Compound  Space group  System  Method  Result
orthorhombic AlNiFrF6  Imma  at 600 K  r²SCAN+U  50% quantile of the κL-weighted phonon frequency distribution for a 100 nm grain size 141 cm-1; 90% quantile of the κL-weighted phonon frequency distribution for a 100 nm grain size 517 cm-1
SrRuF6  C2  -  HSE06 hybrid DFT  electronic dielectric constant 2.28; refractive index 1.51; birefringence 0.029; electronic zero-frequency reflectivity R(0) 0.041; electronic polarizability 8.90 Å³ per formula unit
orthorhombic Cs2Te5  Cmcm  electrons  HSE06 + spin-orbit coupling  maximum S²σ/τ at 300 K 12 ×10¹⁰ W/(m K² s); maximum S²σ/τ at 600 K 34 ×10¹⁰ W/(m K² s); maximum S²σ/τ at 900 K 54 ×10¹⁰ W/(m K² s)
monoclinic Pt6RhFe2  C2/m  -  r2SCAN meta-GGA  slope of ln(magnetic moment) vs. ln(volume) 0.73; modulus of hydrostatic compression 241 GPa